First-principles data

W2IrB2 (Pnnm) / DFT (r2SCAN) / magnetic moment per formula unit: 0.00 μB
CaNa$_{6}$Br$_{8}$ (Fm-3m) / hybrid DFT (HSE06) / net magnetic moment: 0.00 μB/formula unit
KCaPt6B2 (P6/mmm) / DFT (r2SCAN) / total magnetic moment per formula unit: 0.00 μB
VMg$_{2}$F$_{6}$ (P4$_{2}$/mnm) / r²SCAN+U (remark: the magnetic order is undecided) / net moment: 3.00 μB/formula unit